| formula | space group | theory | result |
|---|---|---|---|
| AgCoF3 | C2/m | r²SCAN+U | hole mass (along b) 1.7 m_e; hole mass (along c) 4.0 m_e |
| C2H7N4SBr | P-1, #2 | r²SCAN+rVV10 | hole mass (at 8° from the normal to the ab plane) 2.0 m_e; hole mass (at 10° from the normal to the bc plane) 4.7 m_e; hole mass (at 3° from b) 9.0 m_e |
| Cs2AgICl6 | I4/mmm | r²SCAN+rVV10 | hole mass (in the ab plane) 0.29 m_e; hole mass (along c) 5.9 m_e |
| C4H12N4O6 | C2/c, #15 | r²SCAN+rVV10 | hole mass (along b) 19 m_e; hole mass (normal to the bc plane) 44 m_e |
| MFM-300(V(III)) (C16H8O10V2) | - | r²SCAN+rVV10 | hole mass (in the ab plane) 18 m_e; hole mass (along c) 6.7 m_e |
| K2MoO3(SeO3) | P21/c, #14 | DFT-r2SCAN | hole mass (at 15° from c) 4.2 m_e; hole mass (along b) 12 m_e; hole mass (at 15° from the normal to the bc plane) 19 m_e |
| lithium strontium nickel fluoride (LiSrNiF6) | P-31c, #163 | r²SCAN+U | hole mass (in the ab plane) 11 m_e |
| C14H32B2MnO18 | P-1 | r²SCAN+rVV10 | hole mass (at 4° from b) 29 m_e |
| Fe2TiO5 | Cmcm | r²SCAN+U | hole mass (along a) 2.0 m_e; hole mass (along b) 2.2 m_e; hole mass (along c) 8.2 m_e |
| TlLaP2S6 | P21/c | r²SCAN+rVV10 | hole mass (at 2° from a) 1.8 m_e; hole mass (along b) 2.8 m_e; hole mass (at 2° from the normal to the ab plane) 3.4 m_e |
| Li8OsO6 | P-1 | DFT-r2SCAN | hole mass (along b) 5.5 m_e |
| scandium oxide (Sc2O3) | R-3, #148 | DFT-r2SCAN | hole mass (in the ab plane) 2.5 m_e; hole mass (along c) 5.8 m_e |
| Co3OF5 | P-1, #2 | r²SCAN+U | hole mass (at 2° from [10−1]) 5.9 m_e; hole mass (at 7° from the normal to the ac plane) 22 m_e |
| Fe2OF2 | C2/c, #15 | r²SCAN+U | hole mass (along a) 14 m_e; hole mass (along b) 22 m_e |
| C10H10S8 | P-1 | r²SCAN+rVV10 | hole mass (at 13° from [1−11]) 3.6 m_e; hole mass (at 11° from [1−1−1]) 8.1 m_e |
| Cu3Ga3SiSe8 | P-4, #81 | DFT-r2SCAN | hole mass (in the ab plane) 1.0 m_e; hole mass (along c) 1.1 m_e |
| thallium silver cerium bromide (TlAg2CeBr6) | R3, #146 | r²SCAN+U | hole mass (in the ab plane) 13 m_e; hole mass (along c) 7.8 m_e |
| InPaGe2O8 | I-4m2 | DFT-r2SCAN | hole mass (in the ab plane) 2.2 m_e; hole mass (along c) 3.7 m_e |
| sodium strontium yttrium selenide (NaSr2YSe4) | P2/m, #10 | r²SCAN+rVV10 | hole mass (along b) 0.63 m_e; hole mass (at 3° from a) 1.1 m_e; hole mass (at 3° from the normal to the ab plane) 1.8 m_e |
| C10H12S4 | P-1 | r²SCAN+rVV10 | hole mass (at 16° from the normal to the bc plane) 0.75 m_e; hole mass (at 22° from the normal to the ab plane) 2.0 m_e; hole mass (at 13° from b) 4.8 m_e |
| Sr3CuSb2O9 | C2/m, #12 | DFT-r2SCAN | hole mass (along b) 0.77 m_e; hole mass (at 16° from [10−1]) 18 m_e |
| Bi2S6O21 | P-1, #2 | DFT-r2SCAN | hole mass (at 4° from [10−1]) 29 m_e |
| cesium lead cadmium chloride (Cs3Pb2CdCl9) | P-3m1, #164 | r²SCAN+rVV10 | hole mass (in the ab plane) 0.86 m_e; hole mass (along c) 0.54 m_e |
| Ta6O13(TeO3)2 | P63/m, #176 | r²SCAN+rVV10 | hole mass (in the ab plane) 7.1 m_e; hole mass (along c) 0.96 m_e |
| K2PrErS4 | P2/m | r²SCAN+rVV10 | hole mass (along a) 0.65 m_e; hole mass (along b) 0.66 m_e; hole mass (normal to the ab plane) 3.3 m_e |
| AgCN | R3m | r²SCAN+rVV10 | hole mass (in the ab plane) 1.8 m_e; hole mass (along c) 1.0 m_e |
| Ca2VO4Br | Pbcm, #57 | DFT-r2SCAN | hole mass (along b) 0.51 m_e; hole mass (along c) 30 m_e |
| KBrF | I4/mmm, #139 | r²SCAN+rVV10 | hole mass (in the ab plane) 1.1 m_e |
| CdMnTeO6 | P-31c, #163 | r²SCAN+U | hole mass (in the ab plane) 3.2 m_e; hole mass (along c) 2.2 m_e |
| rubidium copper uranium selenide (Rb2Cu2USe4) | C2/m, #12 | r²SCAN+rVV10 | hole mass (along b) 0.57 m_e |
| Li4NiGeO6 | C2, #5 | r²SCAN+U | hole mass (at 9° from [101]) 1.4 m_e; hole mass (along b) 2.3 m_e; hole mass (at 10° from [10−1]) 16 m_e |
| lithium palladium fluoride (Li2PdF6) | P42/mnm, #136 | DFT-r2SCAN | hole mass (in the ab plane) 5.1 m_e |